Within r²SCAN+rVV10 shifted to the HSE06 gap, BaBeCl4 in Pnna, orthorhombic is found to have a refractive index at 589 nm (along a) of 1.74, a refractive index at 589 nm (along b) of 1.73 and a refractive index at 589 nm (along c) of 1.72.

Sc2AsSe in R-3m, rhombohedral was studied in r2SCAN meta-GGA, where its nearest neighbours (Sc–As) equals 2.68 Å and its nearest neighbours (Sc–Se) equals 2.79 Å.

Within r²SCAN+rVV10 shifted to the HSE06 gap, FrAsH in C2/m, monoclinic is found to have a theoretical onset above band gap of 0.51 eV, an onset of direct absorption at 10 per μm of 3.15 eV, a direct absorption at 589 nm of 1.8 per μm and an efficiency of an ideal solar cell 0.5 μm thick by direct absorption of 16.4 %.

BiGa2AlSe6 in C2/c was studied in r²SCAN+rVV10, where its rms displacement along one axis at 298 K (Bi) equals 0.150 Å, its rms displacement along one axis at 298 K (Ga) equals 0.139 Å, its rms displacement along one axis at 298 K (Al) equals 0.138 Å and its rms displacement along one axis at 298 K (Se) equals 0.148 Å.

Within DFT (PBEsol), Mg5ZnS4Te2 in P3m1, trigonal is found to have a density of 3.138 g/cm³, a mean distance to the nearest neighbour of 2.488 Å, a lattice constant a of 4.145 Å, a lattice constant c of 20.29 Å and a mean distance from the Mg site to its 4 nearest neighbours of 2.570 Å.

Within r²SCAN+rVV10, RbY2AgSe4 in Cmcm is found to have an electron mass (along a) of 0.34 m_e, an electron mass (along b) of 1.3 m_e and an electron mass (along c) of 6.7 m_e.

Within r2SCAN meta-GGA, CaVC in P-1, triclinic is found to have a volume of 21 Å³/atom.

Within r²SCAN+rVV10, Tl2HfSe3 in P21/m, monoclinic (at 300 K) is found to have a frequency below which heat is carried in 100 nm grains (50%) of 27 cm-1 and a frequency below which heat is carried in 100 nm grains (90%) of 135 cm-1.

Within r2SCAN meta-GGA, Sc3Ga5 in Pnma is found to have an energy of formation of -0.7 eV/atom.

Within rVV10, WTe3Se8 in R-3m is found to have an energy of formation of 0.0 eV/atom.

Within r2SCAN meta-GGA, BaNiO2 in Cmcm, orthorhombic is found to have an energy of formation of -2.1 eV/atom.

Within r2SCAN meta-GGA, Sr4CuGa3 in Pmm2, orthorhombic is found to have an absorption of a small sphere in water (400 to 700 nm) of 28 μm²/μm³ and an absorption of a small sphere in water (700 to 1350 nm) of 8.2 μm²/μm³.

ordered ZrI2.5Cl0.5 in Amm2, orthorhombic was studied in r²SCAN+rVV10, where its energy above hull equals 10 meV/atom, its cohesive energy equals 3.84 eV/atom, its density equals 4.76 g/cm³ and its formation energy with spin-orbit coupling equals -1.256 eV/atom.

Zn2HfTiN4 in Cc, monoclinic was studied in DFT (PBEsol), where its net moment equals 0.0 μB/atom.

Li substituting for Sr (Li_Sr) in Sr3TeS2 in Immm, orthorhombic (site 2a at 0 0 0) was studied in r²SCAN+rVV10 with HSE06 band edges (remark: further charges may be stable), where its emission width at 300 K (electron capture at charge 0) equals 0.36 eV.

C3H5NO2SZn in P212121 was studied in r²SCAN+rVV10 and r²SCAN, where its elastic constant (C44) equals 10.4 GPa, its elastic constant (C55) equals 23.0 GPa and its elastic constant (C66) equals 17.7 GPa.

Within r2SCAN meta-GGA, SrIn4Sn in P6/mmm is found to have a colour CIELAB (L*) of 93, a colour CIELAB (a*) of 0.00, a colour CIELAB (b*) of 3 and a colour CIELAB (C*) of 3.

Fe2CoRh in P4/mmm, tetragonal was studied in r2SCAN meta-GGA, where its nearest neighbours (Fe–Co) equals 2.48 Å and its nearest neighbours (Fe–Rh) equals 2.58 Å.

Within r2SCAN meta-GGA, Ba3CdIrO6 in R-3c is found to have a field gradient Vzz (Ba) of 9.78 ×10²¹ V/m², a field gradient's asymmetry (Ba) of 0.82, a quadrupole coupling size (Ba) of 55.8 MHz, a highest NQR line (Ba) of 30.9 MHz, a field gradient Vzz (Cd) of -11.2 ×10²¹ V/m² and a field gradient's asymmetry (Cd) of 0.14.

Within r²SCAN with HSE06 band edges, a H monovacancy (V_H) in K2LiAlH6 in R-3m, rhombohedral (site 18h at 0.14 0.86 0.46, in equilibrium with the phases into which the crystal would decompose) is found to have a formation energy with Fermi level at valence band top (charge +1) of -1.54 eV, a formation energy with Fermi level at valence band top (charge 0) of 0.94 eV and a formation energy with Fermi level at valence band top (charge -1) of 4.67 eV.

Within r2SCAN meta-GGA, the CoPd7(101) surface in I4/mmm, tetragonal (Pd termination above Pd, Pd, Pd, Pd and Co and, on the other side, Pd termination above Pd and Co) is found to have a mean surface energy of 1.89 J/m² and a mean tensile surface stress averaged over directions of 2.0 N/m.

Na3Ac2USe6 in C2/m, monoclinic was studied in r²SCAN+rVV10, where its nearest neighbours (U–Se) equals 2.98 Å, its nearest neighbours (Na–Se) equals 3.02 Å and its nearest neighbours (Ac–Se) equals 3.08 Å.

trigonal SnSe2(0001) on rhombohedral CdCl2(0001) was studied in r²SCAN+rVV10, where its work of separation equals 0.232 J/m², its shortest distance across equals 3.80 Å and its interface dipole equals 0.0419 eV.

TiV3O8 in Cm, monoclinic was studied in r2SCAN meta-GGA, where its site moments (Ti) equals 0.05 μB.

Within DFT-LDA, TiNbMo2 in Fm-3m, cubic is found to have a density of states within about 0.2 eV of the Fermi level of 1.042 states/eV per atom and a mean Fermi velocity of 5.274 10⁵ m/s.

C22H24N4O10 in P-1, triclinic was studied in r²SCAN+rVV10, where its mean electron mass equals 1.90 m_e.

Ca3SnTe4 in R-3m, rhombohedral was studied in QSGW, where its least direct gap by QSGW equals 2.35 eV.

Within r²SCAN+rVV10, KYCdCl6 in P-31c, trigonal is found to have an electron density of states mass of 1.3 m_e, an effective density of conduction states at 300 K of 3.6e+19 per cm³, a distance to the next conduction band of 0.00 eV, a hole mass of 11 m_e, a hole density of states mass of 21 m_e and an effective density of valence states at 300 K of 2.4e+21 per cm³.

LiH2At in Cmcm, orthorhombic was studied in r²SCAN+rVV10, where its hole mass (along b) equals 0.94 m_e, its hole mass (along c) equals 1.9 m_e and its hole mass (along a) equals 2.8 m_e.

ordered YSn0.75Si1.25 in C2, monoclinic was studied in optPBE-vdW, where its theoretical band gap equals 0.0 eV.

BaSr2Ti3O9 in P-3m1, trigonal (+2.4% uniaxial strain along [11-20]) was studied in r2SCAN meta-GGA, where its lattice constant a equals 5.588 Å, its lattice constant c equals 6.790 Å, its density equals 5.350 g/cm³, its mean distance to the nearest neighbour equals 2.130 Å, its shortest distance from Ba to its first shell of neighbours equals 2.794 Å and its longest distance from Ba to its first shell of neighbours equals 2.856 Å.

Li3Mg4Ni in P4/mmm, tetragonal (spin-orbit: if heavy) was studied in r2SCAN meta-GGA, where its phonon-limited resistivity at 300 K along the best direction equals 9.19 μΩ cm, its ratio of the highest to the lowest resistivity by direction equals 1.16, its phonon-limited resistivity at 77 K by Ziman's formula in r2SCAN, with any correction for spin-orbit coupling equals 1.30 μΩ cm, its rise of the phonon-limited resistivity with temperature at 300 K in r2SCAN, with any correction for spin-orbit coupling equals 0.381 % per K, its Drude lifetime of the electrons at 300 K in r2SCAN, with any correction for spin-orbit coupling equals 15.4 fs and its plasma energy in r2SCAN, with any correction for spin-orbit coupling equals 5.73 eV.